DFT results

1. Ba2LuCu3O7 [Pmmm]: r2SCAN avg. Bader charge (Ba) 1.55 e, avg. Bader charge (Lu) 2.23 e, avg. Bader charge (Cu) 1.12 e, avg. Bader charge (O) -1.24 e